DFT results

Q: What does DFT (LDA) give for BeAgVO4 [I-4, #82]?
A: The V/N is 12.2 Å³ per atom.

Task: estimate the DFT-r2SCAN result for InRuO4 [P21/c, #14].
Answer: maximum on-site magnetic moment 1.43 Bohr magnetons, magnetization 0.00 T and ferromagnetic stabilization energy relative to the lowest competing magnetic order -129 meV per magnetic atom

Q: What does DFT-r2SCAN give for ScHfTaO6 [P42nm, #102]?
A: The k²_max (thickness-shear mode) is 0.0 %, the maximum e_31,f is 0.12 C/m2 and the (e_31,f²/ε)_max is 0.05 GPa.

Q: What does r2SCAN+rVV10 give for Fr2NaGdI6 [Fm-3m]?
A: The energy above hull (E_hull) is 2 meV/atom, the mass per unit volume is 5.10 g/cm3 and the formation energy with SOC is -1.646 eV atom⁻¹.